1. Zr₂MnZn₃ (R3̄m): r2SCAN total spin moment 0.00 μB per formula unit